Simulation summary

r2SCAN run on Fe4ScSi2 in Pnnm, #58, no spin finished: formation energy from the elements = -0.13 eV per atom
r2SCAN+U run on RbNiF4 in P4/mbm finished: formation energy from the elements = -2.34 eV per atom
PBEsol run on FePtSi2 in P2_1, #4 finished: formation energy from the elements = -0.54 eV per atom
r2SCAN+rVV10 run on Al2As4MgSi in I-42m, #121 finished: formation energy from the elements = -0.50 eV per atom